DFT results

formula	symmetry	functional	result
CGe3	P3m1, #156	PET-OMAD-S (machine-learned potential)	cell volume V 134.5 Å³; number of formula units Z 2
CsF2H	I4/mcm, #140	SevenNet-0 (machine-learned potential)	cell volume V (16 atoms) 308.1 Å³
Mn2RuSi	F-43m, #216	DFT (r2SCAN)	cell volume V (16 atoms) 203.2 Å³
CrO6Pb2Sb	C2/m, #12	DFT (PBEsol)	cell volume V 248.1 Å³; number of formula units Z 2; volume per atom 12.40 Å³
C2LiLuN4	C2/m, #12	DFT (r2SCAN)	cell volume V (Z = 2) 195.8 Å³
CoIr3Mn4	I4/mmm, #139	MACE-MPA-0 (machine-learned potential)	cell volume V (Z = 2) 217.2 Å³
HfMgPt2Sr	F222, #22	mBEEF	cell volume V 441.9 Å³; number of formula units Z 4
Ni2In-type GaMnPt	-	vdW-DF-cx	cell volume V 87.06 Å³; number of atoms in the cell 6
GeP2Zn	Pna21, #33	DFT (r2SCAN)	cell volume V 319.0 Å³; number of atoms in the cell 16; volume per atom 19.94 Å³
Ruddlesden-Popper MoO4Sr2	-	DFT (r2SCAN)	cell volume V (14 atoms) 197.0 Å³
GaGe2Sb3Se4Te4	Cm, #8	DFT (PBEsol)	cell volume V (Z = 2) 770.1 Å³
KP2Pd2	I4/mmm, #139	DFT (r2SCAN)	cell volume V (10 atoms) 175.1 Å³; volume per atom 17.51 Å³
beta-Sn	I41/amd, #141	optB86b-vdW	cell volume V 110.8 Å³; number of atoms in the cell 4; volume per atom 27.69 Å³
C12H4Cl4S4	P21/c, #14	PET-OMat-S+D3(BJ) (machine-learned potential)	cell volume V 697.0 Å³; number of formula units Z 2
Cd3Mg3S2Se4	P3m1	AM05	cell volume V (Z = 1) 315.2 Å³; volume per atom 26.27 Å³
Ga2Hf2N	P1, #1	DFT (r2SCAN)	cell volume V 1135 Å³; number of formula units Z 15
SrTiO3	Amm2	DFT (PBE)	cell volume V (10 atoms) 123.2 Å³
AsS2Tl	P21/c, #14	optB86b-vdW	cell volume V 827.5 Å³; number of formula units Z 8
AlBGaInSb4	Pm, #6	DFT-LDA	cell volume V 212.5 Å³; number of atoms in the cell 8
NbTiC2	Pmmn	r2SCAN+SOC	cell volume V 85.70 Å³; number of formula units Z 2; volume per atom 10.71 Å³
InMgPdTi	P4mm, #99	DFT (r2SCAN)	cell volume V (Z = 1) 72.68 Å³
Ba2CaWO6	R-3	DFT (r2SCAN)	cell volume V (hexagonal axes, 30 atoms) 445.2 Å³
GeNi4Si3	P21, #4	MACE-MPA-0 (machine-learned potential)	cell volume V 199.6 Å³; number of formula units Z 2
SeTeW	P63mc, #186	DFT-LDA	cell volume V 131.0 Å³; number of atoms in the cell 6
In2K2S4Si	P21212, #18	DFT (r2SCAN)	cell volume V (18 atoms) 538.6 Å³; volume per atom 29.92 Å³
ScSbO4	P21/c	MACE-MPA-0 (machine-learned potential)	cell volume V 146.7 Å³; number of formula units Z 2
CuNi4Sn	C2/m, #12	MACE-MPA-0 (machine-learned potential)	cell volume V 149.2 Å³; number of atoms in the cell 12; volume per atom 12.44 Å³
Al4PtRh3	Im-3m, #229	SOGGA	cell volume V 213.6 Å³; number of formula units Z 2; volume per atom 13.35 Å³
AlGa2N2Sb	Cm, #8	DFT (r2SCAN)	cell volume V (Z = 2) 184.6 Å³
Cu2Se5Ta2	P2, #3	r2SCAN+rVV10	cell volume V (36 atoms) 815.4 Å³; volume per atom 22.65 Å³
CuH2Li	I-42d, #122	DFT (PBE)	cell volume V 136.8 Å³; number of atoms in the cell 16
BiCuOTe	P4/nmm, #129	PET-OMat-S (machine-learned potential)	cell volume V 159.7 Å³; number of atoms in the cell 8